Simulation summary

| compound | space group | theory | result |
|---|---|---|---|
| HfSn<sub>2</sub>S<sub>6</sub> | R-3, rhombohedral | PET-OMat-S+D3(BJ) (machine-learned potential) | cell volume V (hexagonal axes) 603.8 Å³; number of atoms in the cell 27 |
| Y<sub>2</sub>Ni<sub>2</sub>In | Immm, orthorhombic | HISS | unit-cell volume 198.2 Å³; number of formula units Z 2 |
| ZnAs<sub>2</sub> | Pna2<sub>1</sub>, orthorhombic | PET-MAD-S 1.6 (machine-learned potential) | unit cell volume (Z = 4) 279.7 Å³ |
| MgNb<sub>2</sub> | P6<sub>3</sub>/mmc, hexagonal | PW91 | cell volume 110.5 Å³; number of atoms in the cell 6 |
| Te | P4/mmm | PET-OMAD-S (machine-learned potential) | unit cell volume 31.11 Å³; number of atoms in the cell 1; volume per atom 31.11 Å³ |
| In<sub>2</sub>GaSb<sub>3</sub> | P3m1, trigonal | PET-MAD-S 1.6 (machine-learned potential) | volume of the unit cell 198.0 Å³; number of formula units Z 1; volume per atom 33.01 Å³ |
| Zr3Ta2Al | Cmmm | MS-PBEl | unit cell volume (Z = 2) 240.4 Å³ |
| LiTlO<sub>2</sub> | R-3m, rhombohedral | r2SCAN | volume of the unit cell (hexagonal axes, Z = 3) 142.8 Å³; volume per atom 11.90 Å³ |